First-principles data

* orthorhombic Mn3CoRu5Bi3 (Imm2): DFT-PBEsol mean atomic volume 15.3 Å3/atom
* rhombohedral ordered HgSe0.8Te0.2 (R3m), -3% biaxial strain in the (0001) plane: DFT-PBEsol mean atomic volume 29.1 Å3/atom
* trigonal Ga4B2As3Sb3 (P3m1): PBEsol+D3(BJ) mean atomic volume 21.8 Å3/atom
* tetragonal MgNi3Pd4 (P4/mmm): DFT-PBEsol mean atomic volume 13.2 Å3/atom